{"compound": "monoclinic Ba1 Ca5 Te6", "space_group": "#12", "method": "r²SCAN+rVV10", "barium phonon band centre [cm⁻¹]": 94, "calcium phonon band centre [cm⁻¹]": 152, "tellurium phonon band centre [cm⁻¹]": 91}
{"compound": "rhombohedral Na3 Pu3 Se8 Sn1", "space_group": "#166", "method": "r²SCAN+rVV10", "DOS at the Fermi level [per eV per atom]": 0.43}
{"compound": "monoclinic ordered AuSe0.5S0.5", "space_group": "#8", "method": "r²SCAN+rVV10", "effective hole mass 10° away from the [101] direction [m_0]": 0.32, "b-axis hole mass mh,b [m_0]": 0.62, "effective hole mass 6° away from the [10−1] direction [m_0]": 1.3}
{"compound": "tetragonal Ge1 Na2 S4 Zn1", "space_group": "#82", "method": "DFT (r2SCAN)", "E_above_hull [meV atom⁻¹]": 11, "cohesive energy Ec [eV atom⁻¹]": 3.40, "ρ_calc [g/cm^3]": 2.85}
{"compound": "C2/c CaAl4O7(11-1) on F-43m CdTe(110)", "method": "r²SCAN+rVV10", "work of interfacial separation [J m-2]": 0.508, "shortest film–substrate distance [angstrom]": 2.19, "interfacial dipole [eV]": 0.514}
{"compound": "Ga8As7P", "space_group": "F-43m", "method": "DFT (r2SCAN)", "r²SCAN-calculated energy gap at 300 K [eV]": 0.95}
{"compound": "glassy Y0.83Si0.17O0.744N0.561", "method": "r²SCAN+rVV10", "remark": "a learned potential made the glass", "density d [g/cm^3]": 4.89}
{"compound": "rhombohedral Bi1 Gd1 O3", "space_group": "#148", "method": "Boltzmann equation in r²SCAN", "remark": "without scattering by spins", "max/min LTC anisotropy at 300 K (DFT-r2SCAN + BTE)": 1.19, "worst-direction phonon thermal conductivity kph at 300 K (Boltzmann transport, r2SCAN) [W m⁻¹ K⁻¹]": 2.85, "average κL (r2SCAN, 300 K) [W m⁻¹ K⁻¹]": 3.2}